{"compound": "La₂GeSi", "space_group": "Cmc2₁", "method": "r2SCAN", "mean Bader basin volume (La) [Å³]": 25.2, "mean Bader basin volume (Ge) [Å³]": 27.6, "mean Bader basin volume (Si) [Å³]": 27.3}
{"compound": "PtNi₃", "space_group": "P6₃/mmc", "method": "r2SCAN", "mean Bader basin volume (Ni) [Å³]": 10.3, "mean Bader basin volume (Pt) [Å³]": 16.9}
{"compound": "ScCu8Zn4", "space_group": "I4/mmm", "method": "r2SCAN", "mean Bader basin volume (Sc) [Å³]": 11.7, "mean Bader basin volume (Cu) [Å³]": 13.6, "mean Bader basin volume (Zn) [Å³]": 12.5}
{"compound": "ZnRhZrSc", "space_group": "F-43m", "method": "r2SCAN", "mean Bader basin volume (Sc) [Å³]": 10.8, "mean Bader basin volume (Zr) [Å³]": 15.0, "mean Bader basin volume (Rh) [Å³]": 26.3, "mean Bader basin volume (Zn) [Å³]": 19.0}
{"compound": "NiMgSi₂", "space_group": "P2₁/m", "method": "r2SCAN", "mean Bader basin volume (Mg) [Å³]": 6.0, "mean Bader basin volume (Ni) [Å³]": 16.7, "mean Bader basin volume (Si) [Å³]": 18.2}
{"compound": "Li3Sc(BO3)2", "space_group": "P21/c", "method": "r2SCAN", "mean Bader basin volume (Li) [Å³]": 3.1, "mean Bader basin volume (Sc) [Å³]": 8.3, "mean Bader basin volume (B) [Å³]": 1.5, "mean Bader basin volume (O) [Å³]": 15.7}
{"compound": "Al₈Ni₂Ca", "space_group": "Pbam", "method": "r2SCAN", "mean Bader basin volume (Ca) [Å³]": 13.7, "mean Bader basin volume (Ni) [Å³]": 29.3, "mean Bader basin volume (Al) [Å³]": 13.1}
{"compound": "OsPb₂O₆", "space_group": "P2₁/c", "method": "r2SCAN", "mean Bader basin volume (Pb) [Å³]": 19.9, "mean Bader basin volume (Os) [Å³]": 9.2, "mean Bader basin volume (O) [Å³]": 14.7}
{"compound": "AcLi₂KCl₆", "space_group": "R3", "method": "r2SCAN+rVV10", "mean Bader basin volume (K) [Å³]": 20.6, "mean Bader basin volume (Li) [Å³]": 3.5, "mean Bader basin volume (Ac) [Å³]": 25.6, "mean Bader basin volume (Cl) [Å³]": 30.3}
{"compound": "Al₂La₃Si₄", "space_group": "C2/m", "method": "r2SCAN", "mean Bader basin volume (La) [Å³]": 23.1, "mean Bader basin volume (Al) [Å³]": 10.9, "mean Bader basin volume (Si) [Å³]": 27.4}
{"compound": "Ce₂SCl₄", "space_group": "C2/c", "method": "r2SCAN+U", "mean Bader basin volume (Ce) [Å³]": 19.6, "mean Bader basin volume (S) [Å³]": 27.2, "mean Bader basin volume (Cl) [Å³]": 28.8}
{"compound": "Pt₉CoNb₂", "space_group": "P4/mmm", "method": "r2SCAN", "mean Bader basin volume (Nb) [Å³]": 11.5, "mean Bader basin volume (Co) [Å³]": 10.4, "mean Bader basin volume (Pt) [Å³]": 16.7}
{"compound": "HfY₂O₅", "space_group": "Pnma", "method": "r2SCAN", "mean Bader basin volume (Y) [Å³]": 12.6, "mean Bader basin volume (Hf) [Å³]": 11.5, "mean Bader basin volume (O) [Å³]": 15.3}
{"compound": "NaTlGa2Cl8", "space_group": "R-3", "method": "r2SCAN+rVV10", "mean Bader basin volume (Na) [Å³]": 9.3, "mean Bader basin volume (Tl) [Å³]": 32.3, "mean Bader basin volume (Ga) [Å³]": 10.8, "mean Bader basin volume (Cl) [Å³]": 31.1}
{"compound": "Y2CoNi3P4", "space_group": "P-4m2", "method": "r2SCAN", "mean Bader basin volume (Y) [Å³]": 13.9, "mean Bader basin volume (Co) [Å³]": 12.1, "mean Bader basin volume (Ni) [Å³]": 11.9, "mean Bader basin volume (P) [Å³]": 16.5}
{"compound": "AlZrSc₄", "space_group": "Cmmm", "method": "r2SCAN", "mean Bader basin volume (Sc) [Å³]": 18.5, "mean Bader basin volume (Zr) [Å³]": 30.0, "mean Bader basin volume (Al) [Å³]": 31.0}
{"compound": "As2O3", "space_group": "P21", "method": "r2SCAN+rVV10", "mean Bader basin volume (As) [Å³]": 17.2, "mean Bader basin volume (O) [Å³]": 15.0}
{"compound": "AcTl₂NaBr₆", "space_group": "P2₁/c", "method": "r2SCAN+rVV10", "mean Bader basin volume (Na) [Å³]": 9.5, "mean Bader basin volume (Tl) [Å³]": 32.1, "mean Bader basin volume (Ac) [Å³]": 25.1, "mean Bader basin volume (Br) [Å³]": 41.0}
{"compound": "Sn₃InPd₄La₂", "space_group": "P-4m2", "method": "r2SCAN", "mean Bader basin volume (La) [Å³]": 23.6, "mean Bader basin volume (Pd) [Å³]": 22.8, "mean Bader basin volume (In) [Å³]": 21.0, "mean Bader basin volume (Sn) [Å³]": 22.7}
{"compound": "PdZr₂Sb₃", "space_group": "P-4m2", "method": "r2SCAN", "mean Bader basin volume (Zr) [Å³]": 15.2, "mean Bader basin volume (Pd) [Å³]": 20.6, "mean Bader basin volume (Sb) [Å³]": 28.0}
{"compound": "Y₈P₃S₄", "space_group": "C2/m", "method": "r2SCAN", "mean Bader basin volume (Y) [Å³]": 17.8, "mean Bader basin volume (P) [Å³]": 30.8, "mean Bader basin volume (S) [Å³]": 27.5}
{"compound": "Al₁₂Co₄Y₃", "space_group": "P6₃/mmc", "method": "r2SCAN", "mean Bader basin volume (Y) [Å³]": 15.3, "mean Bader basin volume (Co) [Å³]": 26.9, "mean Bader basin volume (Al) [Å³]": 11.9}
{"compound": "Pt₇Ca₂Si₁₂", "space_group": "P-3", "method": "r2SCAN", "mean Bader basin volume (Ca) [Å³]": 12.8, "mean Bader basin volume (Pt) [Å³]": 23.4, "mean Bader basin volume (Si) [Å³]": 12.6}
{"compound": "AuPdMn", "space_group": "Cm", "method": "r2SCAN", "mean Bader basin volume (Mn) [Å³]": 11.1, "mean Bader basin volume (Pd) [Å³]": 16.9, "mean Bader basin volume (Au) [Å³]": 19.3}
{"compound": "CaKBr₃", "space_group": "Cmcm", "method": "r2SCAN+rVV10", "mean Bader basin volume (K) [Å³]": 21.4, "mean Bader basin volume (Ca) [Å³]": 13.7, "mean Bader basin volume (Br) [Å³]": 40.6}
{"compound": "OsSrLi₃N₃", "space_group": "R-3", "method": "r2SCAN", "mean Bader basin volume (Li) [Å³]": 3.1, "mean Bader basin volume (Sr) [Å³]": 17.2, "mean Bader basin volume (Os) [Å³]": 17.2, "mean Bader basin volume (N) [Å³]": 17.9}
{"compound": "NbGdBa₂O₆", "space_group": "I4/m", "method": "r2SCAN", "mean Bader basin volume (Ba) [Å³]": 23.1, "mean Bader basin volume (Gd) [Å³]": 13.9, "mean Bader basin volume (Nb) [Å³]": 8.8, "mean Bader basin volume (O) [Å³]": 14.1}
{"compound": "NiLuBC", "space_group": "P4/nmm", "method": "r2SCAN", "mean Bader basin volume (Lu) [Å³]": 12.4, "mean Bader basin volume (Ni) [Å³]": 11.6, "mean Bader basin volume (B) [Å³]": 6.3, "mean Bader basin volume (C) [Å³]": 15.1}
{"compound": "GeP₂Se₆", "space_group": "R3", "method": "r2SCAN+rVV10", "mean Bader basin volume (Ge) [Å³]": 13.9, "mean Bader basin volume (P) [Å³]": 15.1, "mean Bader basin volume (Se) [Å³]": 29.8}
{"compound": "TaSr₃O₆", "space_group": "P2₁/c", "method": "r2SCAN", "mean Bader basin volume (Sr) [Å³]": 16.8, "mean Bader basin volume (Ta) [Å³]": 9.0, "mean Bader basin volume (O) [Å³]": 15.5}
{"compound": "C₁₁H₁₁NO₅Zn", "space_group": "P2₁", "method": "r2SCAN+rVV10", "mean Bader basin volume (N) [Å³]": 10.2, "mean Bader basin volume (H) [Å³]": 5.7, "mean Bader basin volume (Zn) [Å³]": 11.0, "mean Bader basin volume (C) [Å³]": 8.9, "mean Bader basin volume (O) [Å³]": 16.8}
{"compound": "U₂CdRb₂Se₆", "space_group": "C2/m", "method": "r2SCAN+rVV10", "mean Bader basin volume (Rb) [Å³]": 29.2, "mean Bader basin volume (Cd) [Å³]": 18.8, "mean Bader basin volume (U) [Å³]": 20.7, "mean Bader basin volume (Se) [Å³]": 37.2}